Simulation summary

At the DFT-LDA level, ZnSnCuO3 (space group P4mm) (remark: doubtful: it relaxed to a cell whose proportions differ from the given one's by over 8%) shows a cell volume (Z = 2) of 155.9 Å³.
According to HSE06 hybrid DFT, NbRuCu4 (space group F-43m) has a cell volume of 305.3 Å³ and a number of formula units Z of 4.
At the r2SCAN meta-GGA level, Zr3HfY4O14 (space group R-3m) shows a cell volume (hexagonal axes) of 863.8 Å³, a number of atoms in the cell of 66 and a volume per atom of 13.09 Å³.
According to r2SCAN+D3(BJ)-ATM, yttrium scandate (space group R32) has a cell volume (hexagonal axes, Z = 6) of 389.6 Å³.
At the r2SCAN meta-GGA level, AgBaLiSiTe4 (space group I-4) shows a cell volume (Z = 2) of 514.1 Å³ and a volume per atom of 32.13 Å³.
According to GGA-PBE, Sn3Cr2Sr (space group P21212) has a cell volume (12 atoms) of 299.8 Å³.
According to r2SCAN meta-GGA, Ag6SeO6 (space group R-3) has a cell volume (hexagonal axes) of 534.4 Å³ and a number of formula units Z of 3.
At the MEAM (force field) level, NiCo5Cr2 (space group I4/mmm) (remark: doubtful: it relaxed to a cell whose proportions differ from the given one's by over 8%) shows a cell volume (16 atoms) of 177.6 Å³.
According to GGA-PBE, Ga5InSb2As4 (space group Pm) has a cell volume (Z = 1) of 323.9 Å³.
At the r2SCAN meta-GGA level, GeSi2 (space group Imma) shows a cell volume of 251.0 Å³ and a number of atoms in the cell of 12.
At the r2SCAN+rVV10 level, LiTlCd2Te4 (space group I-42m) shows a cell volume (16 atoms) of 545.4 Å³.
At the HSE06 hybrid DFT level, AgLiCs2H4 (space group F-43m) shows a cell volume (32 atoms) of 620.8 Å³.